Computed values

* CoSn3 [P42/mnm, #136]: DFT (PBE) volume of the conventional unit cell (16 atoms) 364.1 Å³
* TiTaAl4 [Amm2, #38]: DFT (PBEsol) conventional cell volume 188.5 Å³, number of atoms in the cell 12, volume per atom 15.71 Å³
* CdZrCl6 [P-31m]: r²SCAN+rVV10 unit-cell volume (Z = 1) 220.2 Å³
* CsTlHfO3 [P4/nmm, #129]: HSE06 hybrid DFT unit cell volume 249.0 Å³, number of formula units Z 2
* ZrPt7 [Fm-3m, #225]: DFT (PBEsol) unit-cell volume 496.3 Å³, number of formula units Z 4, volume per atom 15.51 Å³
* Hf2NbTi2C5 [Imm2, #44]: DFT (PBEsol) volume of the conventional unit cell 221.4 Å³, number of formula units Z 2, volume per atom 11.07 Å³
* Li3PSe4 [I-42m]: DFT-LDA unit cell volume 346.3 Å³, number of atoms in the cell 16, volume per atom 21.64 Å³
* BaCaCd2Bi4 [Imma]: DFT (PBEsol) unit cell volume 962.5 Å³, number of formula units Z 4
* CaO2 [I4/mmm, #139]: DFT (PBE) volume of the unit cell (Z = 2) 76.78 Å³
* Sr2RhO4 [I4/mmm, #139]: PET-OMat-S (machine-learned potential) unit cell volume 196.6 Å³, number of atoms in the cell 14
* GdPt5Al2 [I4/mmm]: r2SCAN meta-GGA volume of the conventional unit cell (Z = 2) 255.1 Å³, volume per atom 15.94 Å³
* La2CoAgGa [P4/mmm, #123]: r2SCAN meta-GGA unit cell volume (Z = 1) 126.6 Å³, volume per atom 25.32 Å³
* Fe5SbAs3 [Imm2, #44]: PET-OMat-S (machine-learned potential) unit cell volume (Z = 2) 262.3 Å³
* Na3OsO4(OH)2 [P21/m, #11]: r2SCAN meta-GGA unit cell volume 274.8 Å³, number of formula units Z 2
* LaCuSe2 [P21/c, #14]: r2SCAN meta-GGA cell volume V (16 atoms) 373.9 Å³, volume per atom 23.37 Å³
* CuFeHf2O6 [P21/c, #14]: r²SCAN+U unit cell volume (Z = 8) 976.8 Å³
* K4SbP2 [Cmcm, #63]: PBE+D3(BJ) cell volume V 896.8 Å³, number of formula units Z 4
* W2MoSi6 [Fmmm, #69]: PET-OMAD-S (machine-learned potential) cell volume V 480.3 Å³, number of formula units Z 4
* ZrSe2 [Fm-3m, #225]: PET-OMat-S (machine-learned potential) cell volume (Z = 4) 288.2 Å³
* willemite-type Zn2GeO4: r2SCAN meta-GGA volume of the unit cell (hexagonal axes, 126 atoms) 1673 Å³, volume per atom 13.28 Å³
* Ti2Sn [Pnma, #62]: r2SCAN meta-GGA unit cell volume 219.9 Å³, number of atoms in the cell 12, volume per atom 18.32 Å³
* In4NP3 [P3m1, #156]: DFT (PBEsol) cell volume 182.1 Å³, number of formula units Z 1
* BaSrIn2 [R3m]: HSE06 hybrid DFT cell volume V (hexagonal axes) 475.8 Å³, number of formula units Z 3
* WReSiB [Cmcm]: r2SCAN meta-GGA unit cell volume (Z = 4) 189.6 Å³